- Hf6ON2 [P-31m]: r2SCAN room-temperature resistivity 109.3 μΩ cm
- Zr3RhIrIn3 [P-6]: r2SCAN room-temperature resistivity 29.0 μΩ cm
- BaPtIn2 [Cmcm]: PBEsol + SOC room-temperature resistivity 30.0 μΩ cm
- MnPdAs [P-62m]: PBEsol room-temperature resistivity 62.0 μΩ cm
- RhGe4 [P3121]: r2SCAN room-temperature resistivity 120.0 μΩ cm
- Co5Pt4 [I4/mmm]: PBEsol room-temperature resistivity 6.1 μΩ cm
- Y8C3O [R-3m]: r2SCAN room-temperature resistivity 46.0 μΩ cm
- Ti7NbN8 [Fm-3m]: r2SCAN room-temperature resistivity 27.2 μΩ cm